{"formula": "TaCoGe", "sg": "Pnma", "xc": "DFT (r2SCAN)", "percentage of solar radiation absorbed by an opaque slab [%]": 45, "VLT (10 nm film) [%]": 20, "width of the energy range where the principal components of Re ε differ in sign [eV]": 0.00, "mean imaginary part of the interband dielectric function from 800 to 2500 nm": 38}
{"formula": "Y3ScSi2C", "sg": "Immm", "xc": "DFT (r2SCAN)", "percentage of solar radiation absorbed by an opaque slab [%]": 54, "VLT (10 nm film) [%]": 27, "width of the energy range where the principal components of Re ε differ in sign [eV]": 0.00, "mean imaginary part of the interband dielectric function from 800 to 2500 nm": 18}
{"formula": "PrCdGa", "sg": "P-62m", "xc": "DFT (r2SCAN)", "percentage of solar radiation absorbed by an opaque slab [%]": 42, "VLT (10 nm film) [%]": 15, "width of the energy range where the principal components of Re ε differ in sign [eV]": 0.00, "mean imaginary part of the interband dielectric function from 800 to 2500 nm": 36}
{"formula": "Bi2SbTe3", "sg": "P-3m1", "xc": "r2SCAN+rVV10", "percentage of solar radiation absorbed by an opaque slab [%]": 34, "VLT (10 nm film) [%]": 7, "width of the energy range where the principal components of Re ε differ in sign [eV]": 0.00, "mean imaginary part of the interband dielectric function from 800 to 2500 nm": 30}